{"formula": "HfBi2SrSO5", "sg": "P1, #1", "xc": "GGA-PBEsol", "conventional cell volume (10 atoms) [Å³]": 173.7, "volume per atom [Å³]": 17.37}
{"formula": "NbTi3B4", "sg": "Cm, #8", "xc": "r²SCAN", "conventional cell volume (16 atoms) [Å³]": 172.7}
{"formula": "Al7Mg", "sg": "R-3m, #166", "xc": "PET-MAD-S 1.6 (machine-learned potential)", "conventional cell volume (hexagonal axes, Z = 3) [Å³]": 398.7}
{"formula": "Cu3FeHf4", "sg": "P4/mmm, #123", "xc": "r²SCAN", "conventional cell volume (Z = 1) [Å³]": 131.9, "volume per atom [Å³]": 16.48}
{"formula": "TiPdGe", "sg": "P-62m", "xc": "DFT-LDA", "conventional cell volume [Å³]": 134.6, "number of atoms in the cell": 9, "volume per atom [Å³]": 14.95}
{"formula": "As2Se5", "sg": "Fdd2, #43", "xc": "PBE+D3(BJ)", "conventional cell volume (Z = 8) [Å³]": 1549, "volume per atom [Å³]": 27.66}
{"formula": "chalcopyrite InCuSe2", "xc": "GGA-PBEsol", "conventional cell volume (16 atoms) [Å³]": 385.8}
{"formula": "In2MgSeSTe2", "sg": "Pc, #7", "xc": "GGA-PBEsol", "conventional cell volume (Z = 2) [Å³]": 427.7}